DFT results

Calculations on AlHfIr2 (I4/mmm) with r2SCAN yield a Drude plasma frequency of 5.3 eV, a Fermi velocity vF (rms) of 0.97 ×10⁶ m/s, a ħω_ln of 11 meV, a ħω̄_2 of 16 meV, an EPC constant λ × second moment of the phonon energy ⟨ω²⟩ of 64 meV² and a phonon energy ħω where cumulative λ(ω) reaches λ/2 of 9.5 meV. Calculations on Lu4C3 (I-43d) (on the lattice of Sc4C3) with r2SCAN yield a minimum optical phonon frequency ω_min at the Γ point (imaginary modes negative) of 88.79 cm-1. With r2SCAN, we obtain for CoTiLa (P4/nmm) a B0 of 85 GPa. With optB88-vdW, we obtain for PdLaSiGe (Amm2) a computed band gap Eg of 0.00 eV. With r2SCAN, we obtain for Ti2Co3Zn2 (R-3m) a magnetic ordering temperature in the mean-field approximation of 230 K. Calculations on Heusler NbCo2Al (Fm-3m) with WC yield a net magnetic moment μ of 0.50 Bohr magnetons per atom. In experiments on it, the saturation moment per atom is 0.338 μB (at 4.2 or 5 K). Calculations on Sn4Se3S (Pm) with HSE06 yield a high-frequency relative permittivity of 13.9, an index of refraction of 3.73, an optical anisotropy Δn of 0.245, a normal-incidence reflectance below the band gap of 0.333 and an electronic polarizability of 41.2 Å³ per formula unit. Calculations on LaNaSe2 (R-3m) with r2SCAN yield an average electronic part of the relative permittivity of 5.302, a polarization-averaged long-wavelength refractive index of 2.303 and a birefringence n∥ − n⊥ relative to the optic axis of -0.265. Calculations on AuPd2La5 (I4/mcm) with r2SCAN yield an E_f of -0.63 eV/atom. With r2SCAN, we obtain for Al2Au7Mg (I4/mmm) a color coordinate L* of 92, a CIELAB red-green coordinate a* of -1, a CIELAB yellow-blue coordinate b* of 5 and a C* (CIELAB color) of 5. Calculations on Al5Ag2Y (Immm) with r2SCAN yield an E_f of -0.21 eV/atom. With HSE06, we obtain for Sr2V3O8 (C2/m) a computed band gap Eg of 2.64 eV. With r2SCAN, we obtain for SrCaMg2Ni (P4/mmm) an E_f of -0.01 eV/atom. With r2SCAN, we obtain for Cu2Sc5Te (I4/mcm) a resistivity–mean free path product along the worst axis of 99.8 ×10⁻¹⁶ Ω m². With r²SCAN+U, we obtain for Ca3MnO4 (C2/m) (at 300 K) a 50% quantile of the κL-weighted phonon frequency distribution for a 100 nm grain size of 179 cm-1 and a 90% quantile of the κL-weighted phonon frequency distribution for a 100 nm grain size of 333 cm-1. With r2SCAN, we obtain for ZnAgMg2 (Pmmm) an E_f of -0.14 eV/atom.